Simulation summary

nickeline (NiAs) (P6_3/mmc) | DFT (PBEsol) | N(E) within ~0.2 eV of E_F 0.565 states/eV per atom | average electron speed at the Fermi level 5.377 10⁵ m/s | intraband plasma frequency ω_p (isotropic average) 6.516 eV | ab-plane unscreened plasma frequency 6.466 eV | c-axis Drude plasma frequency 6.617 eV | orientation-averaged ρλ product 8.124 10⁻¹⁶ Ω m²
WTa2N3 (P-62m) | r2SCAN+SOC | N(E) within ~0.2 eV of E_F 0.409 states/eV per atom | intraband plasma frequency ω_p (isotropic average) 4.329 eV | ab-plane unscreened plasma frequency 3.717 eV | c-axis Drude plasma frequency 5.346 eV | orientation-averaged ρλ product 12.74 10⁻¹⁶ Ω m² | basal-plane resistivity scaling figure of merit (ρ_0λ) 16.68 10⁻¹⁶ Ω m²
Ag3Sb (Pmm2) | DFT (PBEsol) | N(E) within ~0.2 eV of E_F 0.274 states/eV per atom | average electron speed at the Fermi level 9.299 10⁵ m/s
InLiO (P4/mmm), (110) surface, 6.4 Å film | DFT (PBE) | N(E) within ~0.2 eV of E_F 0.187 states/eV per atom
rock-salt YSe | DFT (PBEsol) | N(E) within ~0.2 eV of E_F 0.495 states/eV per atom | average electron speed at the Fermi level 8.500 10⁵ m/s | VRH shear modulus G 34.50 GPa | Young's modulus E in the Hill approximation 91.47 GPa | C11 218.0 GPa | C12 22.14 GPa
hcp Re (P6_3/mmc), -1.5% biaxial strain parallel to (10-10) | DFT (PBE) | N(E) within ~0.2 eV of E_F 0.840 states/eV per atom | strain energy per atom 14.14 meV atom⁻¹ | average in-plane normal stress (+ tensile, − compressive) -10.33 GPa
CrB-type WB | DFT (PBEsol) | N(E) within ~0.2 eV of E_F 0.400 states/eV per atom | average electron speed at the Fermi level 6.576 10⁵ m/s | intraband plasma frequency ω_p (isotropic average) 7.404 eV | orientation-averaged ρλ product 7.004 10⁻¹⁶ Ω m²
zinc-blende TaN (F-43m) | DFT (PBEsol) | N(E) within ~0.2 eV of E_F 0.647 states/eV per atom | average electron speed at the Fermi level 4.094 10⁵ m/s | intraband plasma frequency ω_p (isotropic average) 5.050 eV | orientation-averaged ρλ product 8.799 10⁻¹⁶ Ω m² | relative energy E_rel vs. the WC-type polymorph 546.5 meV atom⁻¹
NiAl (P4/mmm), on the lattice of NiCu | DFT (PBEsol) | N(E) within ~0.2 eV of E_F 0.397 states/eV per atom | average electron speed at the Fermi level 6.080 10⁵ m/s | largest atomic spin magnetic moment 0.000 Bohr magnetons | intraband plasma frequency ω_p (isotropic average) 6.983 eV | ab-plane unscreened plasma frequency 5.815 eV | c-axis Drude plasma frequency 8.868 eV
D022 Al3Ti, +1.5% equibiaxial strain in (001), other strain components zero | DFT (PBEsol) | N(E) within ~0.2 eV of E_F 0.466 states/eV per atom | average electron speed at the Fermi level 4.379 10⁵ m/s | intraband plasma frequency ω_p (isotropic average) 4.136 eV | ab-plane unscreened plasma frequency 4.238 eV | c-axis Drude plasma frequency 3.923 eV | orientation-averaged ρλ product 14.46 10⁻¹⁶ Ω m²
D022 Pd3Nb (I4/mmm) | DFT (LDA) | N(E) within ~0.2 eV of E_F 0.456 states/eV per atom | average electron speed at the Fermi level 4.667 10⁵ m/s
Al2NP (R-3m) | DFT (PBEsol) | N(E) within ~0.2 eV of E_F 0.208 states/eV per atom | average electron speed at the Fermi level 8.322 10⁵ m/s | VRH shear modulus G 55.39 GPa | Young's modulus E in the Hill approximation 148.0 GPa | C11 197.0 GPa | C12 122.3 GPa
AuIn3 (Fm-3m) | DFT (LDA) | N(E) within ~0.2 eV of E_F 0.387 states/eV per atom
ordered W0.5Mo0.5N (P-6m2) | DFT (PBEsol) | N(E) within ~0.2 eV of E_F 0.425 states/eV per atom
Zn2CaSb2 (P-3m1) | DFT (LDA) | N(E) within ~0.2 eV of E_F 0.047 states/eV per atom
AlTiN2 (P4/nmm) | SCAN | N(E) within ~0.2 eV of E_F 0.183 states/eV per atom